r2SCAN meta-GGA predicts that monoclinic Mg₈Pd₂Au (C2/m) has an Im ε_inter at ħω = 3 eV of 6.0 and an Im ε_inter at ħω = 5 eV of 2.3.
r2SCAN with HSE06 band edges predicts that the point defect V_Ga in luzonite-type InGa₃P₄ (remark: further charges may be stable) has a (+3/+1) charge transition level above the VBM of 0.18 eV, a (+3/+1) charge transition level below the CBM of 1.87 eV, a (+1/−2) charge transition level above the VBM of 1.00 eV, a (+1/−2) charge transition level below the CBM of 1.04 eV, a (−2/−3) charge transition level above the VBM of 1.15 eV and a (−2/−3) charge transition level below the CBM of 0.89 eV.
r2SCAN meta-GGA predicts that monoclinic Ca₆Au₃N (P2₁/c) has a Fermi-level DOS including spin-orbit effects of 0.37 per eV per atom.
r2SCAN+rVV10 predicts that a film of Ia3̄ Y₂O₃(110) on Pm3̄m CsPbBr₃(110) has a work of separation W_sep of 0.69 J m-2, a minimum distance across the interface d_min of 2.24 angstrom and an interface dipole of -2.02 eV.